Calculated properties

| Compound | Symmetry | Theory | Result |
|---|---|---|---|
| Ti₂ZrO₆ | Imma, No. 74 | r²SCAN | unit cell volume (Z = 8) 808.6 Å³ |
| La3YN4 | P4/mmm | r²SCAN | unit cell volume (8 atoms) 142.0 Å³; volume per atom 17.75 Å³ |
| TiP2O6F2 | P-3m1 | r2SCAN+D3(BJ) | unit cell volume 139.0 Å³; number of atoms in the cell 11 |
| ZnAg₂O₄ | I4₁/a, No. 88 | N12 | unit cell volume 323.3 Å³; number of formula units Z 4 |
| langasite-type Ca₃Ga₃Si₂TaO₁₄ | - | SevenNet-0 (machine-learned potential) | unit cell volume (Z = 1) 294.4 Å³; volume per atom 12.80 Å³ |
| SiGe | P3m1 | RPBE | unit cell volume 180.6 Å³; number of formula units Z 4 |
| KSbS₂ | C2/c, No. 15 | r2SCAN+rVV10 | unit cell volume 458.4 Å³; number of atoms in the cell 16; volume per atom 28.65 Å³ |
| Ir₇Ag | P4/mmm, No. 123 | PBEsol | unit cell volume (Z = 1) 114.9 Å³; volume per atom 14.37 Å³ |
| wurtzite gallium arsenide | P6₃mc, No. 186 | PBEsol | unit cell volume (4 atoms) 90.88 Å³ |
| LaCa₄ | R3̄m, No. 166 | r²SCAN | unit cell volume (hexagonal axes, Z = 3) 633.1 Å³ |
| Rb2SnF6 | P-3m1 | PET-MAD-S 1.6 (machine-learned potential) | unit cell volume (9 atoms) 150.8 Å³; volume per atom 16.76 Å³ |
| CaMgPH | P63mc | MS-B86bl | unit cell volume (Z = 2) 154.2 Å³ |
| Cr₂KP₂ | I4/mmm, No. 139 | r2SCAN+rVV10 | unit cell volume 206.9 Å³; number of atoms in the cell 10; volume per atom 20.69 Å³ |
| TaIrO₄ | P4̄2₁m, No. 113 | r²SCAN | unit cell volume 135.8 Å³; number of formula units Z 2 |
| monoclinic copper niobate | - | r²SCAN | unit cell volume (36 atoms) 411.1 Å³ |
| InSc₂Y₂N₅ | C2/m, No. 12 | PBEsol | unit cell volume 254.9 Å³; number of formula units Z 2 |
| ThCr2Si2-type BaPd2As2 | I4/mmm | r2SCAN+D4 | unit cell volume 210.2 Å³; number of formula units Z 2; volume per atom 21.02 Å³ |
| CrTbSi₃ | Cmmm, No. 65 | PBE | unit cell volume (Z = 4) 348.8 Å³ |
| LaSrPSe | R3m, No. 160 | MS0 | unit cell volume (hexagonal axes) 356.1 Å³; number of atoms in the cell 12 |
| NbTaO₅ | Cm, No. 8 | PBEsol | unit cell volume (Z = 2) 246.8 Å³ |
| ZnCsSb | F4̄3m, No. 216 | PET-OMat-S (machine-learned potential) | unit cell volume (Z = 4) 439.1 Å³ |
| WPrBaKO₆ | F4̄3m, No. 216 | r²SCAN | unit cell volume 626.0 Å³; number of atoms in the cell 40 |
| Ge₅Si₃C₂ | R3m, No. 160 | MACE-MPA-0 (machine-learned potential) | unit cell volume (hexagonal axes) 530.8 Å³; number of atoms in the cell 30 |
| GdYH2O4 | Pm | PBEsol | unit cell volume 88.43 Å³; number of atoms in the cell 8; volume per atom 11.05 Å³ |
| Ga₂InAlO₆ | R3, No. 146 | revPBE | unit cell volume (hexagonal axes) 320.5 Å³; number of formula units Z 3; volume per atom 10.68 Å³ |
| wurtzite AlSb | P63mc | r²SCAN | unit cell volume 118.2 Å³; number of atoms in the cell 4 |
| BaScPt2Zn | I-4m2 | PBEsol | unit cell volume (10 atoms) 215.5 Å³; volume per atom 21.55 Å³ |
| RhLu₃O₆ | Ia3̄, No. 206 | r2SCAN+rVV10 | unit cell volume 1048 Å³; number of atoms in the cell 80; volume per atom 13.10 Å³ |
| AgCu₂Ni₄Co₅ | Cm, No. 8 | PBEsol | unit cell volume (24 atoms) 266.5 Å³; volume per atom 11.10 Å³ |
| TiLa₂SrO₆ | R3̄, No. 148 | PBEsol | unit cell volume (hexagonal axes, 30 atoms) 432.8 Å³ |
| CrZr₅Sb₂ | I4/mcm, No. 140 | r²SCAN | unit cell volume (32 atoms) 692.8 Å³; volume per atom 21.65 Å³ |
| RbH₃Se₂O₆ | P2₁2₁2₁, No. 19 | HSEsol | unit cell volume 652.8 Å³; number of atoms in the cell 48 |